Calculated properties

Compound; Symmetry; Method; Remark; Result; measured
ordered RbI0.2Br0.8; Immm; r²SCAN+rVV10; -; "E_hull 9 meV per atom; energy of cohesion 3.07 eV/atom; density ρ 3.47 g cm⁻³; SOC-corrected formation energy -1.916 eV/atom"; -
C6H11ClNO2Rh; P-1; r²SCAN+rVV10; -; "E_hull 163 meV per atom; energy of cohesion 4.44 eV/atom; density ρ 1.94 g cm⁻³"; -
ytterbium beryllium fluoride YbBeF4; P21/c; r2SCAN; -; "E_hull 0.0 meV per atom; energy of cohesion 5.34 eV/atom; density ρ 6.12 g cm⁻³; SOC-corrected formation energy -3.761 eV/atom"; -
LiVTeO6; P-31c; r2SCAN; -; "E_hull 66 meV per atom; energy of cohesion 4.60 eV/atom; density ρ 4.56 g cm⁻³; SOC-corrected formation energy -1.750 eV/atom"; -
Sr2ScAlSe5; Cmc21; r²SCAN+rVV10; -; "E_hull 7 meV per atom; energy of cohesion 4.74 eV/atom; density ρ 4.63 g cm⁻³"; -
SrTe2O6; P312; r2SCAN; -; "E_hull 119 meV per atom; energy of cohesion 4.16 eV/atom; density ρ 5.25 g cm⁻³; SOC-corrected formation energy -1.542 eV/atom"; -
strontium gold phosphide Sr2AuP; P21/m; r²SCAN+rVV10; -; "E_hull 37 meV per atom; energy of cohesion 3.87 eV/atom; density ρ 6.10 g cm⁻³; SOC-corrected formation energy -1.045 eV/atom"; -
K2Co(SeO4)2·6H2O Tutton's salt; -; r²SCAN+U; -; "E_hull 0.0 meV per atom; density ρ 2.57 g cm⁻³"; density = 2.514 g/cm³ (298 K)
C18H26K2N2O4S4; P-1; r²SCAN+rVV10; -; "E_hull 121 meV per atom; energy of cohesion 4.52 eV/atom; density ρ 1.56 g cm⁻³"; -
zinc cobalt palladium oxide ZnCoPdO4; Imma; r²SCAN+U; -; "E_hull 53 meV per atom; density ρ 6.38 g cm⁻³"; -
zinc tin fluoride ZnSnF6; P-31c; r2SCAN; -; "E_hull 7 meV per atom; energy of cohesion 3.93 eV/atom; density ρ 4.79 g cm⁻³; SOC-corrected formation energy -2.678 eV/atom"; -
thallium lead praseodymium bromide TlPbPrBr6; P-31c; r²SCAN+rVV10; 4f levels left out; "E_hull 76 meV per atom; density ρ 4.97 g cm⁻³; SOC-corrected formation energy -1.433 eV/atom"; -
lithium thallium manganese iodide LiTlMnI4; I-4; r²SCAN+U+rVV10; -; "E_hull 69 meV per atom; density ρ 4.83 g cm⁻³; SOC-corrected formation energy -0.859 eV/atom"; -
C24H18N4O6PdS2; P-1; r²SCAN+rVV10; -; "E_hull 277 meV per atom; energy of cohesion 5.15 eV/atom; density ρ 1.77 g cm⁻³"; -
lanthanum technetium oxide LaTc3O12; R3c; r2SCAN; -; "E_hull 0.0 meV per atom; energy of cohesion 5.41 eV/atom; density ρ 3.30 g cm⁻³"; -
Te2Se; Pnnm; r²SCAN+rVV10; -; "E_hull 112 meV per atom; energy of cohesion 2.48 eV/atom; density ρ 5.68 g cm⁻³; SOC-corrected formation energy 0.093 eV/atom"; -
Zn2NiSbO6; P21/m; r²SCAN+U; -; "E_hull 134 meV per atom; density ρ 6.66 g cm⁻³; SOC-corrected formation energy -1.413 eV/atom"; -
Cs4SrCa3Br12; Im-3m; r²SCAN+rVV10; -; "E_hull 15 meV per atom; energy of cohesion 3.73 eV/atom; density ρ 3.77 g cm⁻³"; -
CaMgCrO4F; C2/c; r²SCAN+U; -; "E_hull 51 meV per atom; density ρ 3.40 g cm⁻³"; -
RbPuF4; Pnma; r2SCAN; -; "E_hull 0.0 meV per atom; energy of cohesion 5.03 eV/atom; density ρ 6.91 g cm⁻³; SOC-corrected formation energy -3.764 eV/atom"; -
Rb2NaFeOF5; I4mm; r²SCAN+U; -; "E_hull 84 meV per atom; density ρ 4.05 g cm⁻³"; -
K6TeBr4; Cmcm; r²SCAN+rVV10; -; "E_hull 34 meV per atom; energy of cohesion 3.00 eV/atom; density ρ 2.74 g cm⁻³; SOC-corrected formation energy -1.731 eV/atom"; -
UOI3; C2/m; r²SCAN+rVV10; -; "E_hull 0.0 meV per atom; energy of cohesion 4.31 eV/atom; density ρ 6.17 g cm⁻³; SOC-corrected formation energy -1.696 eV/atom"; -
lutetium molybdenum oxide Lu2MoO6; I-42m; r2SCAN; -; "E_hull 63 meV per atom; energy of cohesion 6.58 eV/atom; density ρ 7.42 g cm⁻³"; -